Calculations on LiFePb2O6 in R3 with PBEsol yield a lowest zone-centre optic mode frequency (negative when imaginary) of 94.75 cm⁻¹.